First-principles data

Formula  Space group  Method  Result
Hf7SnO16  P1  DFT-r2SCAN  conventional cell volume 277.9 Å³; number of formula units Z 1
FeNiCo₁₆  C2/m, no. 12  EAM (force field)  conventional cell volume 401.9 Å³; number of atoms in the cell 36; volume per atom 11.16 Å³
WHfMo₂S₈  P-6m2, no. 187  DFT (LDA)  cell volume (Z = 1) 213.0 Å³; volume per atom 17.75 Å³
Hf4CoAl  I422  DFT-HSE06  cell volume V 227.7 Å³; number of atoms in the cell 12
Sc₂Ti₂O₇  Fd-3m, no. 227  r²SCAN+D4  cell volume 933.7 Å³; number of formula units Z 8
Zr2CTe  P63/mmc  DFT-PBEsol  unit cell volume 141.0 Å³; number of atoms in the cell 8
BaTiRhP₂  F222, no. 22  DFT-r2SCAN  conventional cell volume 416.6 Å³; number of atoms in the cell 20
Ga8Se5S3  P3m1  r²SCAN+D3(BJ)  cell volume (16 atoms) 374.8 Å³; volume per atom 23.42 Å³
Co2Ni2Nb2O9  P-3c1  PBE+U  unit-cell volume (30 atoms) 332.1 Å³
WZ AlAs  -  HSE06+D3  cell volume (4 atoms) 88.56 Å³; volume per atom 22.14 Å³
SbGaF₆  R-3, no. 148  DFT-HSE06  unit cell volume (hexagonal axes, 24 atoms) 379.3 Å³; volume per atom 15.80 Å³
Ag₂Pd₄Al  P1, no. 1  DFT-r2SCAN  volume of the conventional unit cell (7 atoms) 107.5 Å³; volume per atom 15.36 Å³